Sc3La deposited on a-Al2O3 by DFT-r2SCAN (remark: a learned potential made the glass; this method failed a lab check: effective work function on HfO₂) -> eWF 3.419 eV